Simulation summary

Within r2SCAN, BaCu3In2 (No. 63) is found to have a number of electrons in occupied 5p states per In atom of 2.7 and an EF-referenced center of mass of the occupied In 5p partial DOS of -2.78 eV.